Crystal & Space group & Method & Unit cell volume [Å³] & Number of atoms in the cell \\
\hline
Sr$_{2}$TiNbO$_{6}$ & P4/mmm & DFT-PBEsol & 124.2 & 10 \\